DFT results

Ca2MgN2 [#14]; r2SCAN; elastic stiffness C46: 34.1 GPa
BaCa5Au6 [#10]; r2SCAN; N(EF): 0.62 per eV per atom